Simulation summary

Calculations on a Sn substitutional on Al in sapphire (Al$_2$O$_3$) with PBE0 yield a (+/-) defect level above the top of the valence band of 6.21 eV. Calculations on BaMg$_3$ (P6$_3$/mmc, No. 194) with r2SCAN yield a lattice constant a of 7.737 Å, a lattice parameter c of 5.307 Å, a density of 2.538 g/cm³, an average nearest-neighbor distance of 3.308 Å and a closest atom–atom distance of 3.163 Å. Calculations on Na$_2$PtBr$_6$ (R-3, No. 148) with r2SCAN+rVV10 yield a mean atomic volume of 27.5 A^3/atom. Calculations on Ag$_2$CdSnTe$_3$S (Cm, No. 8) (at 300 K) with r2SCAN+rVV10 yield a wavenumber below which modes carry 50% of the heat in a polycrystal with 100 nm grains of 27 cm-1 and a wavenumber below which modes carry 90% of the heat in a polycrystal with 100 nm grains of 75 cm-1. Calculations on La3NiGe3 (C2/m) with r2SCAN yield an elastic constant C$_{44}$ of 54.1 GPa, an elastic constant C$_{55}$ of 26.9 GPa, an elastic constant C$_{66}$ of 34.3 GPa, an elastic constant C$_{15}$ of -7.4 GPa, an elastic constant C$_{25}$ of 8.1 GPa and an elastic constant C$_{35}$ of 1.4 GPa. Calculations on a neutral Se interstitial in Y$_4$AsSe$_3$ (Cmmm, No. 65) (32-atom cell, from the pure elements) with r2SCAN+SOC (remark: doubtful: it includes the strain energy of another functional's geometry) yield an energy of formation of 1.50 eV. Calculations on Cs$_8$K$_4$La$_4$H$_3$F$_{21}$ (P-1, No. 2) with an estimate of Ce³⁺'s light (r2SCAN+U ΔSCF and a learned potential's force constants, scaled to measurement) yield an estimated photon energy of 5d → 4f emission from trivalent cerium of 1.94 eV. With r2SCAN+U, we obtain for MnCrOF2 (P2/m) a net magnetic moment μ of 0.00 μB/atom. Calculations on 1L BiOBr/Td-MoTe$_2$ with r2SCAN+rVV10 with HSE06 band edges (remark: this method failed a lab check: a barrier's change between two contacts, against spectra) yield a barrier height Φ$_{Bp}$ of 3.221 eV. With r2SCAN with HSE06 band edges, we obtain for a-HfO$_2$ with a SbTi metal gate (remark: a learned potential made the glass; doubtful) a barrier height Φ$_{Bp}$ of 3.98 eV. Calculations on Mg$_2$SiO$_4$ (I-42d, No. 122) with r2SCAN yield a r2SCAN E$_g$ w/o SOC of 5.35 eV. Measurements on Mg2SiO4 (forsterite, Pnma) find a band gap of 8.8 eV. Calculations on RhRuTe$_4$ (P2$_1$/c, No. 14) with r2SCAN yield an electric field gradient (EFG) V$_{zz}$ at rhodium nuclei of -3.48 ×10²¹ V/m², an asymmetry parameter η of the Rh EFG tensor of 0.32, an electric field gradient (EFG) V$_{zz}$ at ruthenium nuclei of -5.06 ×10²¹ V/m², an asymmetry parameter η of the Ru EFG tensor of 0.23, a Ru quadrupolar coupling magnitude of 56.3 MHz and a highest-frequency Ru NQR line of 16.7 MHz. Calculations on KRbCu$_2$C$_4$ (P4/mmm, No. 123) (1 + 1 superlattice) with PBEsol yield a reciprocal of the direction-averaged inverse hole effective mass of 0.992 m_e. With HSE06+SOC, we obtain for CaYCuSe2S (Cmcm) an undoped Seebeck coefficient at 900 K in the density-of-states scattering model of -585 uV/K. With r2SCAN, we obtain for TaCo$_3$Zn$_2$ (Cmmm, No. 65) a d(log moment)/d(log volume) of 2.12 and a bulk modulus B of 167 GPa. With r2SCAN, we obtain for As2Te2O9 (Cc) (remark: without LO-TO splitting) an ω$_{max}$(Γ) of 899 cm-1. Calculations on Na2ZnPt2O6 (C2/m) (at 300 K) with r2SCAN yield an a-axis lattice thermal conductivity of a single 100 nm grain of 7.8 W/(m·K), a single-grain lattice thermal conductivity κ$_l$ (b axis, 100 nm grain) of 6.9 W/(m·K) and an intragranular κ$_{lat}$ along the c axis (grain size 100 nm) of 2.2 W/(m·K). With HSEsol+SOC, we obtain for CaSF (C2/m, No. 12) a calculated E$_g$ (direct) of 3.735 eV, a Voigt–Reuss–Hill shear modulus of 21.01 GPa, a Young's modulus (Voigt–Reuss–Hill average) of 55.69 GPa, a VRH Poisson's ratio of 0.326, a polycrystalline longitudinal elastic wave velocity v$_l$ of 5.414 km/s and a speed of sound (shear waves, polycrystal) of 2.754 km/s. Calculations on Cu2F5 (C2/c) with r2SCAN yield an electron mass in a direction 5° away from the perpendicular to the b–c plane of 0.69 m_e, an effective electron mass in the b direction of 5.4 m_e and an electron mass 5° off the c-axis of 12 m_e. With r2SCAN, we obtain for InGaSTe2 (Cc) (-1.5% biaxial strain in the (001) plane) a lowest ω$_{opt}$(Γ) (< 0 if imaginary) of 40.07 cm-1, a mean electronic dielectric constant ε$_∞$ of 7.458 and an isotropically averaged refractive index n(λ → ∞) of 2.731. With r2SCAN+rVV10, we obtain for Ti$_3$VTe$_8$ (R-3m, No. 166) a DOS(E$_F$) of 0.44 per eV per atom. With r2SCAN, we obtain for BiAlS2 (P2/c) a compression modulus of 77 GPa. Calculations on LaMg$_2$Au$_4$Zn (R-3m, No. 166) with r2SCAN yield an asymmetry parameter η of the La EFG tensor of 0.00, a highest-frequency La NQR line of 0.464 MHz, an electric field gradient (EFG) V$_{zz}$ at magnesium nuclei of 1.05 ×10²¹ V/m² and an asymmetry parameter η of the Mg EFG tensor of 0.00. Calculations on Si$_5$O(PO$_4$)$_6$ (R-3, No. 148) with r2SCAN yield an orientation-averaged linear expansion coefficient α(300 K) of 4.0 ppm/°C, a mean CLTE, 300 K to 1000 K of 5.6 ppm/°C, a mean linear CTE at 300 K (full QHA) of 4.0 ppm/°C, a Grüneisen parameter γ at 300 K of 0.52, a thermal pressure coefficient at 300 K of 1.0 MPa/K and a ZPE-induced relative change in equilibrium volume of 0.86 % of volume. With r2SCAN+U+rVV10, we obtain for CrTiF₈ (No. 35) a density of 3.55 g/cm³ and a formation energy with respect to competing phases of 18 meV/atom. With WC, we obtain for ScZrCo$_4$ (F-43m, No. 216) an E$_f$ of -0.40 eV per atom. With HSE03, we obtain for ZrTiPd2Si4 (P4mm) a density of states N(E) averaged over approximately E$_F$ ± 0.2 eV of 0.439 states/eV per atom. Calculations on In$_6$PSb$_5$(110) surface (C2/m, No. 12) (7.9 Å film) with HSE06 yield a calculated E$_g$ (direct) of 0.802 eV. Calculations on sarrabusite (Pb$_5$Cu(SeO$_3$)$_4$Cl$_4$) with r2SCAN yield an electric field gradient (EFG) V$_{zz}$ at copper nuclei of -17.2 ×10²¹ V/m², an asymmetry parameter η of the Cu EFG tensor of 0.13, a Cu quadrupolar coupling magnitude of 91.5 MHz and a highest-frequency Cu NQR line of 45.9 MHz. Calculations on FeCo$_2$AlC (P4/mmm, No. 123) with r2SCAN yield a ρλ figure of merit along the worst transport axis of 33.7 ×10⁻¹⁶ Ω m². Calculations on a Ti vacancy in CaHfTi$_2$O$_7$ (P-1, No. 2) (site 2i at 0.08 0.48 0.25) with r2SCAN with HSE06 band edges yield a (4+/3+) defect level above the top of the valence band of 0.57 eV, a (4+/3+) defect level below the bottom of the conduction band of 4.06 eV, a (+/0) defect level above the top of the valence band of 1.46 eV, a (+/0) defect level below the bottom of the conduction band of 3.17 eV, a (0/3-) defect level above the top of the valence band of 1.76 eV and a (0/3-) defect level below the bottom of the conduction band of 2.87 eV. Calculations on S on O's site in monoclinic HfO2 (P21/c) (site 4e at 0.43 0.17 0.66) with HSE06 (remark: further charges may be stable) yield a (4+/2+) defect level above the top of the valence band of 1.51 eV, a (4+/2+) defect level below the bottom of the conduction band of 4.21 eV, a (2+/0) defect level above the top of the valence band of 2.05 eV, a (2+/0) defect level below the bottom of the conduction band of 3.66 eV, a (0/2-) defect level above the top of the valence band of 5.59 eV and a (0/2-) defect level below the bottom of the conduction band of 0.12 eV.